First-principles data

With r²SCAN, we obtain for CsTl (Fddd) a number of 5p electrons per cesium atom in filled states of 5.9, a band center ε_5p − E_VBM of occupied Cs states of -10.49 eV, a number of 6s electrons per thallium atom in filled states of 1.6, a band center ε_6s − E_VBM of occupied Tl states of -5.59 eV, a number of 6p electrons per thallium atom in filled states of 2.1 and a band center ε_6p − E_VBM of occupied Tl states of -1.31 eV.
Calculations on InSc2YN4 (#123) (+2% biaxial (001) strain at constant perpendicular cell length) with r²SCAN (remark: doubtful) yield a lowest optical phonon frequency at Γ (imaginary shown as negative) of -67.49 cm-1.
With r2SCAN with HSE06 band edges, we obtain for the Se_Zn defect in ordered ZnSe0.5S0.5 (#156) (growth environment in which the defect forms most readily, lattice site 1b (1/3, 2/3, 0.48)) (remark: further charges may be stable) a formation energy for E_F in the middle of the band gap of 2.12 eV.
Calculations on Zr on Y's site in amorphous Y2O3 with HSE (remark: this method failed its lab check; a learned potential made the glass; the carrier often lies away from the defect) yield a site-to-site standard deviation of the ε(+1/-1) transition level relative to the valence band maximum of 0.19 eV.
With DD-RSH-CAM, we obtain for the F_Se defect in ordered CaSe0.2S0.8 (#12) a (+/0) donor level above the valence band of 3.95 eV and a (+/0) donor level below the conduction band of 0.05 eV.
Calculations on Ru2GeP (#14) with r²SCAN yield a spectral reflectance R(λ) at 450 nm of 48 %, a spectral reflectance R(λ) at 550 nm of 46 %, a spectral reflectance R(λ) at 633 nm of 45 % and a spectral reflectance R(λ) at 650 nm of 45 %.
Calculations on MnGaSn (I4/mmm) with GGA-PBEsol yield a cell volume per atom of 17 Å^3/atom.
Calculations on C18H16N4Pt (#15) with HSE yield a calculated min. direct gap of 3.74 eV, a calculated band gap with SOC of 3.66 eV and a calculated E_g^dir (with SOC) of 3.73 eV.
With r²SCAN, we obtain for AlZnAu2Y (#119) an imaginary part of the interband dielectric function at 0.5 eV of 77, an imaginary part of the interband dielectric function at 0.75 eV of 36, an imaginary part of the interband dielectric function at 1 eV of 18, an imaginary part of the interband dielectric function at 1.25 eV of 15, an imaginary part of the interband dielectric function at 1.5 eV of 16 and an imaginary part of the interband dielectric function at 2 eV of 6.3.
With r²SCAN, we obtain for Ga4Ir3NiLa2 (#115) a lanthanum 5d density of states at the Fermi energy per eV per lanthanum atom of 0.58, a lanthanum 4f density of states at the Fermi energy per eV per lanthanum atom of 0.088, a nickel 3d density of states at the Fermi energy per eV per nickel atom of 0.51, an iridium 5d density of states at the Fermi energy per eV per iridium atom of 0.47, a gallium 4s density of states at the Fermi energy per eV per gallium atom of 0.061 and a gallium 4p density of states at the Fermi energy per eV per gallium atom of 0.39.
Calculations on Cu4Pd3Ni2 (#12) with r²SCAN yield a largest spin magnetic moment in an atom-centered sphere of 0.75 μ_B.
With r2SCAN with HSE06 band edges, we obtain for the Al_Cu defect in Al3CuAs2Se2 (#115) (remark: further charges may be stable) a ZPL position for hole capture by a center of charge 0 of 1.16 eV, a relaxation energy E_rel (hole capture, initial charge 0) of 0.47 eV, a mean phonon energy ħω for hole capture at q = 0 of 30 meV, a lower bound on the electron–phonon coupling strength (Huang–Rhys S) for hole capture at defect charge 0 of 15.6, a ΔE_b (classical, nonradiative hole capture, q = 0) of 0.25 eV and a luminescence band maximum for radiative capture of a hole by the defect with charge 0 of 0.69 eV.
Calculations on ZnGaAlS4 (I-4) (at 600 K) with r²SCAN yield a lattice contribution to the thermal conductivity along a within one grain of size 100 nm of 3.0 W/mK, an intragrain lattice thermal conductivity along b for a grain size of 100 nm of 3.0 W/mK and a phonon thermal conductivity in the c direction inside one 100 nm grain of 3.9 W/mK.
With DFT-LDA, we obtain for Mg2SiGeSb4 (#82) a formation energy per atom of 0.0 eV atom⁻¹.
With HSE, we obtain for GaIn3SbAs3 (#38) a calculated band gap of 0.4 eV.
Calculations on Si(001)/SiO2 interface with roughness and interstitial Fe (1.69·10¹⁴ at./cm²) with r²SCAN (remark: a nearly equal site gives another shift; an idealized interface; this method failed its lab check) yield an energy change on moving the impurity from bulk silicon to the interface of 0.05 eV and an upward shift of the SiO2 band edges relative to silicon caused by the dopant of -0.08 eV.
With r²SCAN, we obtain for YSrSe2F (#129) a hole eff. mass (ab plane) of 0.93 m0 and an effective mass of holes in the c direction of 23 m0.
With r2SCAN+rVV10, we obtain for ScAgBaTe2Se (#63) a bulk modulus of 47 GPa.
Calculations on the Pr_Sr defect in Zn2Sr2O2SeS (#156) (1a site at x = 0, y = 0, z = 0, growth conditions giving the lowest defect formation energy) with r2SCAN with HSE06 band edges yield a formation energy for E_F in the middle of the band gap of -0.16 eV.
Calculations on Tl2CuPu3O12 (C2/m) with r²SCAN yield an energy above hull (E_hull) of 120 meV/atom, a cohesive energy of the solid of 4.86 eV atom⁻¹, a density of 7.79 g/cm³ and a spin-orbit-corrected formation energy per atom of -2.044 eV atom⁻¹.
With HSE, we obtain for C18H12CuKN2O2 (P-1) a calculated min. direct gap of 2.33 eV and a calculated band gap with SOC of 2.28 eV.
Calculations on SnInRbCl6 (#149) with r2SCAN+rVV10 yield a hole eff. mass (ab plane) of 9.6 m0 and an effective mass of holes in the c direction of 9.9 m0.
Calculations on W4Mn2K3Cs9O24 (#164) with r2SCAN+U yield a cell volume per atom of 21 Å^3/atom.
With r2SCAN+rVV10 shifted to the HSE06 gap, we obtain for MnHgSe2 (#156) an ordinary refractive index at 589 nm of 3.40 and a refractive index n_c at 589 nm of 2.58.
Calculations on AgNi2Ca2 (#71) with r²SCAN yield an imaginary part of the interband dielectric function at 3 eV of 9.6 and an imaginary part of the interband dielectric function at 5 eV of 2.7.
Experiment gives CaSO4 (Cmcm) a density of 2.98 g/cm³ (anhydrite) and a cohesive energy of 2887.8 kJ/mol (298 K, enthalpy of atomisation at 298.15 K). With r²SCAN, we obtain for anhydrite (CaSO4) a density of 2.97 g/cm³, an energy relative to competing phases of -255 meV/atom and a cohesive energy of the solid of 5.13 eV atom⁻¹.
With r2SCAN shifted to the HSE06 gap with spin–orbit coupling, we obtain for CuBiOSe (#129) a calculated offset of the absorption onset above the band gap of 0.13 eV, a threshold energy for direct absorption of 10 per micrometer of 1.53 eV, a linear absorption coefficient (direct transitions, 589 nm) of 33 per μm and a theoretical maximum power conversion efficiency of a 0.5 μm thick solar cell from direct absorption of 23.6 %.
With r²SCAN, we obtain for Mn5Cr4 (#139) a ρ × λ (worst axis) of 14.9 ×10⁻¹⁶ Ω m².
Calculations on RhPt9Al2 (P4/mmm) with r²SCAN yield a site-projected magnetic moment of Rh of 1.01 μ_B.
Calculations on SnMgO3 (#155) with r²SCAN yield a formation energy per atom of -2.3 eV atom⁻¹.
With r2SCAN+rVV10 shifted to the HSE06 gap, we obtain for Tb2Na3SbTe6 (#12) a refractive index at 589 nm normal to the ab plane of 3.19, a n (E ∥ b, λ = 589 nm) of 3.76 and a refractive index along the a axis at 589 nm of 3.79.
With r²SCAN, we obtain for La6Pd2Al (Immm) a shortest La–Pd distance of 2.85 Å, a shortest Pd–Al distance of 3.06 Å and a shortest La–Al distance of 3.28 Å.